First-principles data

SrTiGe2O7 (C2); r2SCAN meta-GGA; upper-bound estimate of the polarization reversal barrier Eb 352 meV atom⁻¹; ideal polarisation reversal field (upper limit) 102 MV/cm; energy difference ΔE (non-polar reference minus polar structure) 352 meV atom⁻¹
orthorhombic ZnSiN2 (Pna21); r2SCAN meta-GGA; upper-bound estimate of the polarization reversal barrier Eb 386 meV atom⁻¹; ideal polarisation reversal field (upper limit) 70.0 MV/cm; energy difference ΔE (non-polar reference minus polar structure) 386 meV atom⁻¹
orthorhombic La3InS6 (Cmc2_1); r2SCAN+rVV10; upper-bound estimate of the polarization reversal barrier Eb 187 meV atom⁻¹; polar double-well depth (upper bound) 187 meV atom⁻¹; ideal polarisation reversal field (upper limit) 129 MV/cm; energy difference ΔE (non-polar reference minus polar structure) 187 meV atom⁻¹
monoclinic RbAu(IO3)4 (C2); r2SCAN meta-GGA; upper-bound estimate of the polarization reversal barrier Eb 302 meV atom⁻¹; ideal polarisation reversal field (upper limit) 127 MV/cm; energy difference ΔE (non-polar reference minus polar structure) 302 meV atom⁻¹